First-principles data

compound	space group	case	method	remark	defect formation energy at the valence band maximum (q = +1) [eV]	defect formation energy at the valence band maximum (q = -1) [eV]
La2Si2O7	P1	interstitial H, in the growth that favours it most	r2SCAN with HSE06 band edges	-	-2.08	6.39
Ca3Ge2As4	P21/c	S on As's site, site 4e at 0.0 0.56 0.75, in the growth that favours it most	r2SCAN with HSE06 band edges	further charges may be stable	0.47	2.37